DFT results

At the DFT (r2SCAN) level, Ca1 Co1 H6 Rb1 in F-43m, no. 216 shows an energy above hull of 51 meV/atom, a cohesive energy of 2.76 eV/atom and a density of 2.97 g/cm³.

According to r2SCAN+rVV10, ordered Rb0.5K1.5AuBi in Pm, no. 6 has an energy above hull of 3 meV/atom, a cohesive energy of 2.53 eV/atom, a density of 5.98 g/cm³ and a formation energy with spin-orbit coupling of -0.464 eV/atom.

At the DFT (r2SCAN) level, Cd1 Na2 O6 Pd2 in C2/m, no. 12 shows an energy above hull of 31 meV/atom, a cohesive energy of 3.63 eV/atom and a density of 5.64 g/cm³.

At the DFT (r2SCAN) level, Cl2 O1 Pa1 in Pbam, no. 55 shows an energy above hull of 0.0 meV/atom, a cohesive energy of 5.81 eV/atom, a density of 5.63 g/cm³ and a formation energy with spin-orbit coupling of -2.858 eV/atom.